Computed values

With hybrid DFT (HSE06), we obtain for Vac_O in pyrochlore-type Sc2Si2O7 (48f site at (0.43, 0.12, 0.12)) (remark: further charges may be stable) a (0/+2) CTL above the VBM of 4.13 eV and a (0/+2) CTL below the CBM of 1.54 eV.

Calculations on Cl_Se in δ-GaSe (Wyckoff position 2a (0, 0, 0.36)) with r2SCAN+rVV10 with HSE06 band edges yield a (0/+1) CTL above the VBM of 1.14 eV, a (0/+1) CTL below the CBM of 0.73 eV, a (-1/0) CTL above the VBM of 1.24 eV and a (-1/0) CTL below the CBM of 0.63 eV.

Calculations on the Y_Hf–N_O complex in hafnon (HfSiO4) with PBE0 (remark: the host may rearrange around N_O–Y_Hf(+1)) yield a (0/+1) CTL above the VBM of 1.90 eV.

Calculations on the Mg_Hf–Al_Hf complex in monoclinic HfO2 (P21/c) with DFT (r2SCAN) (remark: the host may rearrange around Al_Hf–Mg_Hf(-1)) yield a (-3/-1) CTL above the VBM of 1.11 eV.